DFT results

We ran r²SCAN on AlNb2V3 [P6_3/mmc] and found that its bulk modulus B_0 is 179 GPa.
We ran r2SCAN with HSE06 band edges on Si on Al's site in RuAl2 [Fddd] (in the growth that favours it most) and found that its defect formation enthalpy with the Fermi energy at midgap is 0.22 eV.
When HfVB2 [Amm2] is calculated with HSE, the density of states within about 0.2 eV of the Fermi energy is 0.336 states/eV per atom and the Fermi velocity averaged over the Fermi surface is 4.960 10⁵ m/s.
When Cl9K3Rh2 [P6_3/mmc] is calculated with HSE, the computed VBM–CBM gap is 2.9 eV.
We ran HSE on LaO6SbSn [P312] and found that its computed smallest direct band-gap energy E_g,dir is 5.18 eV, its computed band gap including spin-orbit coupling is 5.03 eV and its computed E_g^dir (with SOC) is 5.15 eV.
We ran r2SCAN with HSE06 band edges on Mg on Ga's site in ZnInGaO4 [R3m] (remark: further charges may be stable) and found that its unpaired electron number in the q = 0 state is 1 and its unpaired electron number in the q = -1 state is 0.00.
When v_O in O4SrW [P4/nbm] is calculated with r2SCAN with HSE06 band edges, the charge-state transition level (2+/+) referenced to the VBM is 2.83 eV, the charge-state transition level (2+/+) under the CBM is 2.50 eV, the charge-state transition level (+/0) referenced to the VBM is 3.56 eV, the charge-state transition level (+/0) under the CBM is 1.77 eV, the charge-state transition level (0/-) referenced to the VBM is 5.19 eV and the charge-state transition level (0/-) under the CBM is 0.15 eV.
We ran r2SCAN+U on AcCe2O8U [Pmmm] and found that its number of electrons in occupied 2p states per O atom is 4.6 and its normalized first moment of the occupied O 2p projected density of states about the VBM is -2.98 eV.
When BeS(110)/BAs(110) is calculated with HSE, the VBO (BeS relative to BAs) is -2.51 eV.
When CaGaPt2Y [Imm2] is calculated with DFT-LDA, the computed VBM–CBM gap is 0.0 eV.
We ran r2SCAN+rVV10 on SnGeSe2 [Pmc21] and found that its V/N is 25 Å³/atom.
We ran r²SCAN on CoPaS3Tl [Cmcm] and found that its density of states at the Fermi energy is 0.24 per eV per atom.
When Sc on V's site in scheelite-type ScVO4 [I41/a] is calculated with HSE, the charge-state transition level (0/2-) referenced to the VBM is 1.49 eV and the charge-state transition level (0/2-) under the CBM is 2.49 eV.
We ran PBE+U on tetragonal Ni3P and found that its unit-cell parameter a is 9.081 angstrom and its unit-cell parameter c is 4.472 angstrom. Measurements on it find a = 8.954, c = 4.386 Å (tI32).
When Al3La2O5Si3Th2 [R-3m] is calculated with r²SCAN, the ρ is 6.01 g/cc, the decomposition energy (negative if stable) is 64 meV atom⁻¹, the cohesive energy is 6.20 eV atom⁻¹ and the density of states at the Fermi level is 0.13 per eV per atom.
When Rb2Se5Ti2 [C2/c] is calculated with r2SCAN+rVV10, the zz component of the Rb electric-field-gradient tensor in its principal axis system is 2.84 ×10²¹ V/m², the Rb-site field-gradient asymmetry parameter is 0.38, the magnitude of the Rb quadrupole coupling constant is 9.15 MHz, the highest pure quadrupole resonance frequency of rubidium is 4.69 MHz, the zz component of the Ti electric-field-gradient tensor in its principal axis system is 2.25 ×10²¹ V/m² and the Ti-site field-gradient asymmetry parameter is 0.48.